DFT (PBEsol) gives MgScCu2 (space group Fm-3m, no. 225) a conventional cell volume (16 atoms) of 251.6 Å³. r2SCAN meta-GGA gives Pd3Pb2S2 (space group R-3m, no. 166) a conventional cell volume (hexagonal axes, Z = 3) of 437.4 Å³.